Q: What does r²SCAN give for Ti5Si2P (I4/mcm)?
A: The calculated band gap is 0.00 eV.

Task: estimate the r²SCAN result for F as an interstitial at the interface of GeO2 on Ge(001) (1.55×10¹⁴ per cm²) (remark: a nearly equal site gives another shift; a lone dopant may differ; an idealized interface; this method failed its lab check).
Answer: segregation energy (from the interior of Ge) -0.94 eV

Q: What does r²SCAN give for Hf4TaZn3 (P4/mmm)?
A: The mean Bader basin volume (Hf) is 16.7 Å³, the mean Bader basin volume (Ta) is 23.3 Å³ and the mean Bader basin volume (Zn) is 19.1 Å³.

Q: What does r2SCAN+rVV10 shifted to the HSE06 gap give for NaAgUSe3 (Cmcm)?
A: The calculated onset above band gap is 0.18 eV, the onset of direct absorption at 10 per μm is 2.43 eV, the direct absorption at 589 nm is 0.00 per μm and the efficiency of an ideal solar cell 0.5 μm thick by direct absorption is 13.5 %.

Task: estimate the r2SCAN+D3(BJ) result for Al2S2BrI (Pmm2) (remark: doubtful).
Answer: mean electron mass 0.43 electron masses

Task: estimate the r2SCAN+rVV10 result for GeSbS (Pnna).
Answer: energy above hull 15 meV/atom, cohesive energy 3.50 eV/atom, density 4.34 g/cm³ and formation energy with spin-orbit coupling -0.183 eV/atom

Task: estimate the r²SCAN result for Sc3NiZn2 (P4/mmm) (remark: metallic, and in good metals electrons carry most of the heat).
Answer: electronic thermal conductivity by Wiedemann Franz at 300 K 28 W/(m K), bulk over shear modulus 1.94, longitudinal sound speed 5.48 km/s, transverse sound speed 3.03 km/s, mean sound speed 3.38 km/s, Debye temperature 387 K and minimum lattice thermal conductivity 0.95 W/(m K)

Task: estimate the r2SCAN+rVV10 result for TlYSeS (P63mc).
Answer: electron density of states mass 1.0 m_e, effective density of conduction states at 300 K 2.7e+19 per cm³, distance to the next conduction band 0.15 eV, hole mass 0.35 m_e, hole density of states mass 0.38 m_e and effective density of valence states at 300 K 5.8e+18 per cm³